Calculations on the orthorhombic Pb₃O₄ (100)/rhombohedral AlF₃ (101̄4) interface with r²SCAN+rVV10 yield a work of separation of 0.960 J/m², a shortest distance across of 1.86 Å and an interface dipole of -2.92 eV. With r²SCAN+rVV10, we obtain for BaAg5Se4 in Immm a reflectance (450 nm) of 25 %, a reflectance (550 nm) of 23 %, a reflectance (633 nm) of 19 % and a reflectance (650 nm) of 19 %. Calculations on C14H20Co3N22O10 in P-1 with HSE06 yield a calculated layer band gap of 3.80 eV. Calculations on InAl₃AsSb₃ in R3m, #160 with PET-OMat-S (machine-learned potential) yield an energy of formation of -0.18 eV per atom. Calculations on YPtZn in P-62m with r2SCAN yield a states at the Fermi level per eV per atom of its element (Y 4d) of 1.17, a states at the Fermi level per eV per atom of its element (Pt 5d) of 0.20 and a states at the Fermi level per eV per atom of its element (Zn 3d) of 0.009. Calculations on Rb6MnCl8 in Fm-3m with r²SCAN+U+rVV10 yield a magnetisation of 0.11 T. Calculations on BaAu₂ZnAl in I4̄m2, #119 with r2SCAN yield a bulk modulus of 59 GPa. With PBEsol, we obtain for Ni₂₃P₆ in Fm3̄m, #225 a bulk modulus of 214 GPa. Calculations on TiRhCu4 in F-43m with r2SCAN yield a volume of 12.5 Å³ per atom. Calculations on HoAgTe₂ in P4̄2₁m, #113 with r²SCAN and r²SCAN+rVV10 yield a largest Pockels coefficient of 1.17 pm/V, a largest n3r of 35.8 pm/V and a largest n3r over the permittivity along the field of 1.98 pm/V. Calculations on 47.1TiO₂·32.5ZnO·15.7BaO·4.7Ta₂O₅ glass with r²SCAN+rVV10 (remark: a learned potential made the glass) yield a density of 5.18 g/cm³. With SCAN, we obtain for blue gold (AuIn₂) an elastic constant C33 of 118 GPa, an elastic constant C44 of 30.0 GPa and an elastic constant C66 of 30.0 GPa. With r2SCAN, we obtain for La₃Pt₄Ga₂ in C2/m, #12 a states at Fermi level with spin-orbit coupling of 0.74 per eV per atom. With r2SCAN, we obtain for CaPmReN₄ in P2₁/m, #11 (remark: 4f levels left out) an energy above hull of 0.0 meV/atom, a density of 5.45 g/cm³ and a formation energy with spin-orbit coupling of -1.026 eV/atom. With r2SCAN, we obtain for SrMg2N2 in P-3m1 a nearest neighbours (Mg–N) of 2.16 Å and a nearest neighbours (Sr–N) of 2.74 Å. With r²SCAN + SOC, we obtain for CaCd₂As₂ in P3̄m1, #164 (remark: The undoped crystal's own electrons and holes change the coefficient by 10 μV/K or more up to 10¹⁸ per cm³ at 900 K, and the second set's often at heavier doping and lower temperature too. Those values hang on the gap, and on giving electrons and holes the same relaxation time. r2SCAN usually makes a gap too narrow. HSE06 gives these bands a gap of 0.87 eV) a undoped conductivity over relaxation time (600 K) of 0.0035 ×10¹⁸ per Ω m s and a undoped conductivity over relaxation time (900 K) of 0.064 ×10¹⁸ per Ω m s. With r2SCAN, we obtain for Hf₆RhAs₂ in P6̄2m, #189 a states at the Fermi level of 0.52 per eV per atom. Calculations on Li₂CeCuCl₈ in P1̄, #2 with HSE06 yield a sizes of the largest moments within atomic spheres (Cu) of 0.67 μB. With HSE06, we obtain for Tl₃BO₃ in P6₃/m, #176 a calculated band gap of 2.10 eV. With r2SCAN, we obtain for ScAs in P6₃/mmc, #194 a plasma frequency of 2.02 eV, a rms Fermi velocity of 5.29 ×10⁵ m/s, a resistivity times mean free path of 68.5 ×10⁻¹⁶ Ω m², a lowest plasma frequency of 1.66 eV, a highest plasma frequency of 2.17 eV and a resistivity times mean free path along best axis of 59.6 ×10⁻¹⁶ Ω m². Calculations on Ba₅OSe₄ in I4, #79 with r²SCAN+rVV10 and r²SCAN (remark: signs depend on the cell's orientation) yield a piezoelectric stress coefficient (e14) of -0.06 C/m², a piezoelectric stress coefficient (e15) of 0.14 C/m², a piezoelectric stress coefficient (e31) of -0.05 C/m² and a piezoelectric stress coefficient (e33) of 0.39 C/m². With r2SCAN, we obtain for La2Tm3Ru2 in P-1 (remark: 4f moments left out) a net moment of 0.00 μB per atom. Experiment gives CsPbBr3 (Pnma) a Young's modulus of 15.8 GPa. With PBEsol, we obtain for CsPbBr₃ in Cmcm, #63 a shear modulus (Hill average) of 6.81 GPa, a Young's modulus (Hill average) of 18.00 GPa, a Poisson's ratio (Hill average) of 0.321, a longitudinal speed of sound in a polycrystal of 2.236 km/s, a transverse speed of sound in a polycrystal of 1.147 km/s and an elastic Debye temperature of 114.6 K. Calculations on Ta₂Co₁₂P₇ in P6̄, #174 with r²SCAN + SOC yield a spin magnetisation of 0.46 T. Calculations on KFe(SO₄)F in C2/c, #15 with r²SCAN+U yield an electron density of states mass of 16 m_e, an effective density of conduction states at 300 K of 1.6e+21 per cm³, a distance to the next conduction band of its spin of 0.00 eV, a hole density of states mass of 19 m_e, an effective density of valence states at 300 K of 2.1e+21 per cm³ and a distance to the next valence band of its spin of 0.00 eV. With HSE06, we obtain for an O vacancy in Ba₂Al₂O₅ in Imma, #74 (remark: further charges may be stable; The perfect crystal gains by a distortion that a defect or a carrier set off in another calculation, so it is probably unstable at 0 K, and these numbers are for the undistorted form; From another starting structure this defect rearranged the whole cell, so a lower form exists, its energies are upper limits, and its levels may be wrong) a transition level above valence band (+2/+1) of 1.83 eV, a transition level below conduction band (+2/+1) of 2.33 eV, a transition level above valence band (+1/0) of 2.20 eV and a transition level below conduction band (+1/0) of 1.96 eV. With WC, we obtain for trirutile ZnTa₂O₆ a mean electron mass of 0.91 electron masses. With r2SCAN, we obtain for PbZr(BO₃)₂ in R3̄c, #167 a mean Bader basin volume (Pb) of 21.6 Å³, a mean Bader basin volume (Zr) of 10.0 Å³, a mean Bader basin volume (B) of 1.6 Å³ and a mean Bader basin volume (O) of 15.0 Å³. With r2SCAN, we obtain for Hf₂Al in I4/mcm, #140 an elongation of the equilibrium shape of 1, a flatness of the equilibrium shape of 1.026, a mean surface energy of the equilibrium shape of 1.97 J/m², a formation energy of a 5 nm particle of -0.002 eV per atom and a sphericity of the equilibrium shape of 0.97. With r2SCAN, we obtain for Ba₂Cu₂IrO₆ in R3̄m, #166 an energy of formation of -1.60 eV per atom. With r²SCAN+rVV10, we obtain for Tl3Pu2TiTe6 in C2/m an energy above hull of 23 meV/atom, a cohesive energy of 3.76 eV/atom, a density of 7.95 g/cm³ and a formation energy with spin-orbit coupling of -0.845 eV/atom. Calculations on Sr₂Mn₃Sb₂O₂ in I4/mmm, #139 with r2SCAN yield a nearest neighbours (Mn–O) of 2.11 Å, a nearest neighbours (Sr–O) of 2.65 Å and a nearest neighbours (Mn–Sb) of 2.72 Å.